Computed values

Task: estimate the MACE-MPA-0 (machine-learned potential) result for ZrTe [F-43m].
Answer: cell volume V 283.6 Å³ and number of formula units Z 4